* NiSn(BO₃)₂ (space group R3̄): r2SCAN+U mean net atomic charge of Ni from Bader analysis 1.42 e, mean net atomic charge of Sn from Bader analysis 2.65 e, mean net atomic charge of B from Bader analysis 2.42 e, mean net atomic charge of O from Bader analysis -1.49 e
* Hf₂CuGa₃ (space group Cm): vdW-DF-cx D_calc 10.76 g/cm3, energy relative to competing phases 6 meV atom⁻¹, DOS at the Fermi level 0.36 per eV per atom
* AgMnAtO₆ (space group P312): HSE06 hybrid DFT computed band gap 0.00 eV
* HfTa₃V₄C₈ (space group Pm): r2SCAN meta-GGA a 5.343 Å, b 3.075 Å, length of lattice vector c 10.12 Å